Computed values

Crystal; Space group; System; Method; Remark; Result
ScCoC2; Amm2; -; RPA@r2SCAN; -; ΔHf -0.32 eV/atom
α-lanthanum disulfide; P2_1/c; -; HSE06 + SOC; -; relaxation-time-normalized electrical conductivity of the undoped crystal at 900 K 0.0022 ×10¹⁸ per Ω m s
CuAlZrS4; Imma; -; r2SCAN; -; ΔHf -1.28 eV/atom
ScV2Pd9; P4/mmm; -; r2SCAN; -; ΔHf -0.47 eV/atom
Ag3Sn3Ge2As6; I-43m; -; HSEsol; -; net magnetic moment μ 0.00 Bohr magnetons per atom
V5Cr; P4/mmm; lattice fixed to that of Ta5Cr; r2SCAN+rVV10; doubtful; net magnetic moment μ 0.31 Bohr magnetons per atom
WMoC2; P-6m2; -; r2SCAN; -; net magnetic moment μ 0.00 Bohr magnetons per atom
K2Hf2O5; Pnna; -; r2SCAN; without LO-TO splitting; top zone-centre optical mode 772 cm⁻¹
Ca2CuAu7; P-4m2; -; r2SCAN; -; "spectral extent of optical hyperbolicity 0.00 eV; mean ε2 over 800–2500 nm (interband only, no Drude term) 28"
C4H14CoN2O6P2; C2/c; -; r2SCAN+rVV10; -; compression modulus 23 GPa
Pb4SnSe4Te; Cm; (010) surface, 6.5 Å film; LDA; -; E_vac − E_VBM 4.75 eV
TiTa3Mn4; P4/mmm; -; r2SCAN; -; "nearest-neighbour Ta–Mn distance 2.60 Å; nearest-neighbour Ti–Mn distance 2.62 Å"
CrNi4; I4/m; -; r2SCAN; -; ΔHf 0.04 eV/atom
LaMnCoC2; I-4m2; -; r2SCAN; -; "average QTAIM atomic volume of La 19.9 Å3; average QTAIM atomic volume of Mn 8.9 Å3; average QTAIM atomic volume of Co 9.8 Å3; average QTAIM atomic volume of C 12.1 Å3"
Rh(001) on MgO(001) (rock salt structure); -; -; r2SCAN+rVV10 with HSE06 band edges; -; φBn 3.67 eV
V6FeAl; Pm-3; -; r2SCAN; -; "V 3d contribution to N(EF) in states per eV per V atom 0.66; Fe 3d contribution to N(EF) in states per eV per Fe atom 0.35; Al 3p contribution to N(EF) in states per eV per Al atom 0.094"